Simulation summary

At the LDA level, iodine at the sulfur position (site 2 of 3) in ordered PbS₀.₈₇₅Se₀.₁₂₅ in Cmmm (substituted fraction x = 1/14) (remark: doubtful) shows a substitution energy of 0.55 eV.
According to r2SCAN, AlZrSbO₆ in P4₂nm has a quadrupole coupling size (Zr) of 36.1 MHz, a highest NQR line (Zr) of 10.6 MHz, a field gradient Vzz (Sb) of -4.57 ×10²¹ V/m², a field gradient's asymmetry (Sb) of 0.24, a quadrupole coupling size (Sb) of 60.0 MHz and a highest NQR line (Sb) of 17.8 MHz.